Computed values

formula; space group; theory; result
B2 NiAl; Pm-3m; PBE; "cell volume 24.24 Å³; number of formula units Z 1"
La2 O2 P2 Pd1 Zn1; P4̄m2; PBEsol; "cell volume (8 atoms) 137.7 Å³; volume per atom 17.22 Å³"